Task: estimate the PET-MAD-S 1.6 (machine-learned potential) result for Th2Al2C3 (Pnnm).
Answer: conventional cell volume (Z = 2) 217.5 Å³

Task: estimate the MACE-MPA-0 (machine-learned potential) result for Fe2Zr2Sc2Si3Ge (Cm, no. 8).
Answer: conventional cell volume (20 atoms) 325.7 Å³ and volume per atom 16.28 Å³

Q: What does DFT (LDA) give for T′-CuNd2O4 (I4/mmm, no. 139)?
A: The conventional cell volume (Z = 2) is 182.3 Å³.

Q: What does SevenNet-l3i5 (machine-learned potential) give for Pt6CrV (P4/mmm, no. 123)?
A: The conventional cell volume (Z = 1) is 120.8 Å³.

Task: estimate the DFT (LDA) result for Rb2Cs3Cl5 (P4/mmm, no. 123).
Answer: conventional cell volume 298.0 Å³ and number of formula units Z 1

Q: What does r2SCAN+rVV10 give for MnCuCs2F6 (I4/mmm, no. 139)?
A: The conventional cell volume is 307.8 Å³ and the number of atoms in the cell is 20.

Q: What does DFT-r2SCAN give for LaCo2Al5 (Immm)?
A: The conventional cell volume is 270.4 Å³, the number of formula units Z is 2 and the volume per atom is 16.90 Å³.

Task: estimate the optPBE-vdW result for SnGe (P-6m2).
Answer: conventional cell volume 121.2 Å³ and number of formula units Z 2